formula	space group	method	result
V3O3F2	C2/c	r2SCAN+U	unit-cell volume 355.2 Å³; number of formula units Z 4; volume per atom 11.10 Å³
Cd2SeTe	P-4m2	PET-OMat-S (machine-learned potential)	unit-cell volume 132.2 Å³; number of atoms in the cell 4; volume per atom 33.05 Å³
Cu2MgSiO4	P-3m1	DFT (PBE)	unit-cell volume (8 atoms) 87.92 Å³
BaCu4As2	Cmmm	r2SCAN+rVV10	unit-cell volume 254.1 Å³; number of formula units Z 2
RbKAuAs	Amm2	DFT (PBEsol)	unit-cell volume 485.8 Å³; number of formula units Z 4
Ge5Te6	R-3m	rev-vdW-DF2	unit-cell volume (hexagonal axes) 900.5 Å³; number of atoms in the cell 33
CaTaN2	R-3m	rev-vdW-DF2	unit-cell volume (hexagonal axes) 144.2 Å³; number of formula units Z 3; volume per atom 12.02 Å³
Li	Im-3m	rev-vdW-DF2	unit-cell volume (2 atoms) 40.86 Å³
La4Zn2Mg	R-3m	r2SCAN meta-GGA	unit-cell volume (hexagonal axes) 621.5 Å³; number of formula units Z 3; volume per atom 29.60 Å³
AgHgSbSe2	P21/m	DFT (PBEsol)	unit-cell volume (10 atoms) 273.5 Å³
Ba2CdCaSe4	P2/m	r2SCAN meta-GGA	unit-cell volume (8 atoms) 241.6 Å³
cubic perovskite BaTiO3	-	LAK	unit-cell volume 65.40 Å³; number of atoms in the cell 5
Ta2NbSi6	C222	SevenNet-l3i5 (machine-learned potential)	unit-cell volume 264.9 Å³; number of atoms in the cell 18
ZrAuF6	Fm-3m	r2SCAN meta-GGA	unit-cell volume 618.5 Å³; number of formula units Z 4
RbTiF5	Imma	r2SCAN meta-GGA	unit-cell volume (Z = 4) 460.3 Å³; volume per atom 16.44 Å³
Cu2SnS2Te	Imm2	r2SCAN meta-GGA	unit-cell volume 271.0 Å³; number of atoms in the cell 12
TaNi6Cd	P4/mmm	SevenNet-l3i5 (machine-learned potential)	unit-cell volume (8 atoms) 100.4 Å³
TaIr	Pmma	HSE06 hybrid DFT	unit-cell volume 189.3 Å³; number of formula units Z 6
LaRh4In6	I-42m	PET-MAD-S 1.6 (machine-learned potential)	unit-cell volume 475.8 Å³; number of atoms in the cell 22; volume per atom 21.63 Å³
CsAsF6	R-3	HSE06 hybrid DFT	unit-cell volume (hexagonal axes, 24 atoms) 445.9 Å³; volume per atom 18.58 Å³
MgZnGeO4	I212121	rigid-ion Morse (force field)	unit-cell volume 341.5 Å³; number of atoms in the cell 28
SnPtS2Se2	C2/m	PBE+D3(BJ)	unit-cell volume 253.9 Å³; number of formula units Z 2
W2SSeTe2	P3m1	r2SCAN+rVV10	unit-cell volume 134.2 Å³; number of formula units Z 1
CoB	Pnma	HSE06+D3	unit-cell volume 57.68 Å³; number of formula units Z 4; volume per atom 7.210 Å³